First-principles data

| formula | symmetry | system | functional | result |
|---|---|---|---|---|
| Sc8Sn2Te | C2/m | - | r²SCAN | energy above hull 111 meV/atom; cohesive energy 4.24 eV/atom; states at Fermi level 0.64 per eV per atom; unenhanced Sommerfeld coefficient 16.5 mJ/(mol K²); density 4.62 g/cm³; formation energy with spin-orbit coupling -0.512 eV/atom |
| cubic VIrGe | F$\bar{4}$3m, no. 216 | - | PET-OMAD-S (machine-learned potential) | lowest optical phonon at the zone centre (negative if imaginary) 218.5 cm⁻¹; mean linear thermal expansion coefficient at 300 K 6.451 10⁻⁶/K; mean Grüneisen parameter at 300 K 1.550; heat capacity at constant pressure at 300 K 69.66 J/(mol K); entropy at 298.15 K 89.43 J/(mol K) |
| orthorhombic ScAsS | Pnma, no. 62 | - | r2SCAN, harmonic | ratio of the lowest phonon gap's upper edge to its lower (1 if there is no gap) by r2SCAN 1; zero-point energy by r2SCAN 36.9 meV per atom; vibrational entropy at 298 K by r2SCAN 87.6 J/(mol K) |
| InV(PO4)2 | C2/m | - | r2SCAN+U | isochoric heat capacity (50 K) 22 J/(mol K); isochoric heat capacity (100 K) 71 J/(mol K); isochoric heat capacity (200 K) 146 J/(mol K); isochoric heat capacity (298 K) 193 J/(mol K); isochoric heat capacity (600 K) 259 J/(mol K); isochoric heat capacity (1000 K) 283 J/(mol K) |
| NiAgAl2 | R3m | - | PBEsol+DMFT | electronic heat capacity coefficient γ 4.320 mJ/(mol K²) |
| tetragonal LaCoIn$_{5}$ | P4/mmm, no. 123 | - | r²SCAN | volume at 300 K 23.94 Å³/atom; density at 300 K 7.65 g/cm³; static bulk modulus 63 GPa; bulk modulus at 0 K 62 GPa; bulk modulus at 300 K 59 GPa; heat capacity at constant pressure at 300 K 177.8 J/(mol K) |
| Tb2NiMnO6 | P21/c | - | r2SCAN+U | isochoric heat capacity (50 K) 27 J/(mol K); isochoric heat capacity (100 K) 74 J/(mol K); isochoric heat capacity (200 K) 152 J/(mol K); isochoric heat capacity (298 K) 193 J/(mol K); isochoric heat capacity (600 K) 233 J/(mol K); isochoric heat capacity (1000 K) 243 J/(mol K) |
| cubic Mg$_{6}$Cu$_{16}$Si$_{7}$ | Fm$\bar{3}$m, no. 225 | - | r2SCAN, quasi-harmonic to first order, at constant pressure, with the electrons' part, if any | heat capacity at constant pressure at 300 K by r2SCAN 690 J/(mol K) |
| monoclinic Hf$_{4}$Zr$_{2}$In$_{3}$N$_{3}$ | C2/c, no. 15 | - | r²SCAN | energy above hull 0.0 meV/atom; cohesive energy 6.03 eV/atom; states at Fermi level 0.36 per eV per atom; unenhanced Sommerfeld coefficient 10.2 mJ/(mol K²); density 10.45 g/cm³; formation energy with spin-orbit coupling -1.169 eV/atom |
| monoclinic MoAs$_{2}$ | C2/m, no. 12 | at 20 GPa | GGA-PBEsol | lowest optical phonon at the zone centre (negative if imaginary) 155.7 cm⁻¹; mean linear thermal expansion coefficient at 300 K 4.632 10⁻⁶/K; mean Grüneisen parameter at 300 K 1.337; heat capacity at constant pressure at 300 K 68.46 J/(mol K); entropy at 298.15 K 77.37 J/(mol K) |
| orthorhombic PN$_{2}$H | P2$_{1}$2$_{1}$2$_{1}$, no. 19 | - | r²SCAN | isochoric heat capacity (50 K) 3.2 J/(mol K); isochoric heat capacity (100 K) 11.6 J/(mol K); isochoric heat capacity (200 K) 31.2 J/(mol K); isochoric heat capacity (298 K) 46.4 J/(mol K); isochoric heat capacity (600 K) 72.0 J/(mol K); isochoric heat capacity (1000 K) 84.8 J/(mol K) |
| orthorhombic Mg$_{2}$VIr$_{3}$ | Cmmm, no. 65 | - | r²SCAN | energy above hull 0.0 meV/atom; cohesive energy 5.44 eV/atom; states at Fermi level 0.23 per eV per atom; unenhanced Sommerfeld coefficient 3.18 mJ/(mol K²); density 13.08 g/cm³; formation energy with spin-orbit coupling -0.512 eV/atom |